* Na2LiPSe4 (space group I-4, tetragonal): PET-OMAD-S+D3(BJ) (machine-learned potential) unit cell volume 359.3 Å³, number of formula units Z 2, volume per atom 22.45 Å³
* Sr6AlInO2 (space group Fm-3m): vdW-DF-cx unit cell volume 1087 Å³, number of atoms in the cell 40
* Ba2Cu2CoO2Se2 (space group I4/mmm): PET-OMat-S (machine-learned potential) unit cell volume 340.4 Å³, number of formula units Z 2, volume per atom 18.91 Å³
* hcp Cu (space group P63/mmc): EAM (force field) unit cell volume 23.95 Å³, number of atoms in the cell 2